Calculations on Fe7Ni3 (space group C2/m) with PBEsol+DMFT yield a largest screened d-shell local moment in the paramagnetic phase of 1.606 μ_B, a maximum instantaneous local moment of a d shell of 2.287 μ_B and a QP mass enhancement of 3.437.
Calculations on orthorhombic BaMn2O4(O2)2 (space group Fddd) with r²SCAN yield a phonon free energy Fph(50 K) of 73 meV/atom, a phonon free energy Fph(100 K) of 71 meV/atom, a phonon free energy Fph(200 K) of 61 meV/atom, a phonon free energy Fph(298 K) of 43 meV/atom, a phonon free energy Fph(600 K) of -44 meV/atom and a phonon free energy Fph(1000 K) of -214 meV/atom.
With r²SCAN, we obtain for monoclinic Ir2O5 (space group C2/c) a DOS(EF) (with SOC) of 0.44 per eV per atom and an E_coh with spin-orbit coupling of 4.64 eV per atom.
With r²SCAN, we obtain for monoclinic Zr3CS3 (space group P21/m) an E_form of -1.65 eV per atom.
With PET-MAD-S 1.6 (machine-learned potential), we obtain for monoclinic Sn2Ge3S2Te3 (space group Cm) (+1% strain along [100], no Poisson relaxation) a wavenumber of the lowest-lying optical phonon at the Brillouin zone centre (negative if imaginary) of 37.05 cm^-1.
Calculations on CuGaGe13Si17 (space group Pm) with r²SCAN yield an absolute value of the nuclear quadrupole coupling constant of gallium of 39.5 MHz and a highest Ga NQR frequency of 22.1 MHz.
With GGA-PBEsol, we obtain for monoclinic Ba2Ga4Te5Se3 (space group Pm) (remark: doubtful) a mean high-frequency relative permittivity of 8.083 and a mean long-wavelength refractive index of 2.843.
With r²SCAN, we obtain for rhombohedral ScSbTe3 (space group R3m) a net magnetic moment μ of 0.00 μB/atom.
With r²SCAN, we obtain for cubic Sc3IrO (space group Pm-3m) an E_form of -1.70 eV per atom.
With r2SCAN+rVV10, we obtain for C12H18N8O2 (space group P-1) an energy above the ground-state hull of 170 meV/atom, an atomization energy per atom of 4.65 eV per atom and a ρ of 1.42 g/cm3.
Calculations on hexagonal Ba3Ca (space group P63/mmc) with r²SCAN (remark: the magnetic order is undecided) yield a net magnetic moment μ of 0.04 μB/atom.
Calculations on Ba2Pd3Ga2 (space group C2/m) with r²SCAN yield a Re εr at 633 nm wavelength of -2.1 and an absorptive part ε2 of the complex permittivity for 633 nm light of 10.